First-principles data

compound; space group; theory; result
PuSF; No. 129; SevenNet-l3i5 (machine-learned potential); "volume of the conventional unit cell 115.9 Å³; number of formula units Z 2"
Ge; -; SevenNet-0 (machine-learned potential); "unit cell volume 190.2 Å³; number of atoms in the cell 8; volume per atom 23.77 Å³"
CuO; P42/mmc; PBE; "volume of the unit cell (4 atoms) 44.98 Å³; volume per atom 11.24 Å³"
ordered Ag₂Sn₀.₅Si₀.₅STe₂; No. 8; HSE06; "unit cell volume 689.0 Å³; number of atoms in the cell 24"
Hg₇S₃SeTe₃; No. 160; PBEsol; "cell volume (hexagonal axes) 1243 Å³; number of formula units Z 3"
Nb₂MoAl; No. 131; r2SCAN; "cell volume 132.7 Å³; number of formula units Z 2; volume per atom 16.59 Å³"
LuZnCCl; No. 164; r2SCAN+D4; volume of the unit cell (Z = 2) 133.7 Å³
Mo₄BSi; No. 124; r2SCAN; "cell volume V 159.1 Å³; number of atoms in the cell 12"
ordered ZnS₀.₂₅Se₀.₇₅; No. 123; r2SCAN; "unit cell volume 145.8 Å³; number of atoms in the cell 8"
orthorhombic CaZrO₃; No. 62; SCAN; "conventional cell volume 257.0 Å³; number of atoms in the cell 20; volume per atom 12.85 Å³"
La2SnSe; Cmcm; r2SCAN+rVV10; "volume of the conventional unit cell (Z = 4) 483.2 Å³; volume per atom 30.20 Å³"
Sr2HfSnO6; P21/c; r2SCAN; unit cell volume (20 atoms) 269.0 Å³
Th3P4-type La₃S₄; -; AM05; unit cell volume (Z = 4) 640.6 Å³
Fe₂Pt₃; No. 139; MACE-MPA-0 (machine-learned potential); volume of the unit cell (10 atoms) 143.8 Å³
Sr₂Pb₂SiGe; No. 31; MACE-MPA-0 (machine-learned potential); "volume of the unit cell 351.5 Å³; number of formula units Z 2"
Cd₅HgTe₆; No. 157; Stillinger-Weber (force field); "volume of the conventional unit cell 407.2 Å³; number of formula units Z 1"
Sc₂TaC₂Br; No. 164; r2SCAN; "unit cell volume 87.84 Å³; number of formula units Z 1"
FeNi₂; No. 63; SevenNet-0 (machine-learned potential); "volume of the unit cell (12 atoms) 132.7 Å³; volume per atom 11.06 Å³"
Mo₃Ag; No. 221; PBE; "cell volume 63.57 Å³; number of formula units Z 1"
RhCoAl₂; No. 123; PBE; "unit cell volume 50.38 Å³; number of formula units Z 1"
Cd₃F₂BrCl₃; No. 42; PET-MAD-S 1.6 (machine-learned potential); "unit-cell volume 1004 Å³; number of formula units Z 4"
CsAgF3; I4/mcm; WC; "unit-cell volume 345.2 Å³; number of formula units Z 4; volume per atom 17.26 Å³"
RbKS; Pnma; LDA; "cell volume 356.2 Å³; number of atoms in the cell 12; volume per atom 29.69 Å³"
Ba₂ZrFeO₆; No. 225; PET-OMat-S (machine-learned potential); cell volume (Z = 4) 564.3 Å³
SnS; No. 36; rVV10; cell volume V (8 atoms) 207.7 Å³
HfPtNiGa; No. 216; HSE06; "unit cell volume (Z = 4) 244.7 Å³; volume per atom 15.30 Å³"
La2Ni6AlSi; C2/m; r2SCAN; conventional cell volume (Z = 2) 332.6 Å³
NbS; No. 187; PET-OMat-S (machine-learned potential); "unit cell volume 31.71 Å³; number of formula units Z 1"
CsNi₁₀Sn₂Te₄; No. 123; r2SCAN+rVV10; "unit cell volume 346.1 Å³; number of atoms in the cell 17; volume per atom 20.36 Å³"
beta-quartz GeO₂; -; rigid-ion Morse (force field); "volume of the conventional unit cell 153.8 Å³; number of formula units Z 3"
NaLiZnTe₂; No. 156; r2SCAN+rVV10; "unit cell volume (5 atoms) 128.6 Å³; volume per atom 25.71 Å³"
CsRbCo2O4; I-4; r2SCAN+U; "conventional cell volume 274.7 Å³; number of atoms in the cell 16"